Calculated properties

Within r2SCAN, FePS (P2₁/c) is found to have a bulk modulus of 170 GPa.

YCo₂B₂ (I4/mmm) was studied in PBEsol, where its bulk modulus equals 155 GPa.

NdZn₂Al₂ (I4/mmm) was studied in r2SCAN, where its bulk modulus equals 86 GPa.

Y4ZrP5 (I4/mmm) was studied in r2SCAN, where its bulk modulus equals 99 GPa.

Within r2SCAN, LaRh₃Pt₂ (P6/mmm) is found to have a bulk modulus of 189 GPa.

Within r2SCAN, TmNiSi₂ (Cmcm) is found to have a bulk modulus of 137 GPa.

CsYSe2 (R-3m) was studied in r²SCAN+rVV10, where its bulk modulus equals 41 GPa.

Y₂Mg₃In₃ (Pmmm) was studied in r2SCAN, where its bulk modulus equals 55 GPa.

FeAlSi₂ (Cmcm) was studied in r2SCAN, where its bulk modulus equals 164 GPa.

Within PET-MAD-S 1.6 (machine-learned potential), TaTiW₂ (Pmma) (SL with (m, n) = (2, 2)) is found to have a bulk modulus of 193 GPa.

IrNiCuAl3 (P4mm) was studied in MACE-MPA-0 (machine-learned potential), where its bulk modulus equals 179 GPa.

Within PBEsol, La₃ZrO (Pm-3m) is found to have a bulk modulus of 69 GPa.

Within r2SCAN, SmScFe₂Si₂ (P4/nmm) (spin polarization neglected) is found to have a bulk modulus of 87 GPa.

Within r²SCAN+rVV10, BaP₃ (P2₁/c) is found to have a bulk modulus of 45 GPa.

NiAs₂ (C2/c) was studied in LDA, where its bulk modulus equals 98 GPa.